Simulation summary

| formula | symmetry | system | method | remark | result |
|---|---|---|---|---|---|
| LiMgInMo3O12 | P-1 | - | r2SCAN meta-GGA | - | energy above the hull (EAH) 0.0 meV/atom; cohesive energy 5.40 eV atom⁻¹; crystal density 3.90 g/cm^3 |
| V4Ga2GeC | P-3m1 | - | GGA-PBEsol | - | E_form -0.34 eV atom⁻¹ |
| W2B on Ge(001) | - | - | r2SCAN with HSE06 band edges | this method failed its lab check | Schottky barrier height for electrons 0.57 eV; Schottky barrier height for holes 0.08 eV |
| Cs2AuI4 | P4/mmm | - | HSE06 hybrid DFT | - | theoretical minimum direct band gap 1.04 eV; bandgap calculated with spin–orbit coupling (SOC) 0.90 eV |
| beta-MoNi4 | - | - | r2SCAN meta-GGA | - | phonon energy at 50% accumulation of the 77 K electrical resistivity 21 meV |
| ordered CdSe0.5Te0.5 | I-42d | - | GGA-PBEsol | - | incompressibility 47 GPa |
| CdAsP | I2_12_12_1 | valence-band holes | HSE06 + SOC | - | absolute Seebeck coefficient S(T = 300 K) at doping level N = 1e+18 cm⁻³ 512 μV K⁻¹; absolute Seebeck coefficient S(T = 300 K) at doping level N = 1e+19 cm⁻³ 317 μV K⁻¹; absolute Seebeck coefficient S(T = 300 K) at doping level N = 1e+20 cm⁻³ 141 μV K⁻¹; absolute Seebeck coefficient S(T = 300 K) at doping level N = 1e+21 cm⁻³ 34 μV K⁻¹ |
| YScAl2N4 | C2/m | - | GGA-PBEsol | doubtful | effective mass of electrons 0.33 m_0 |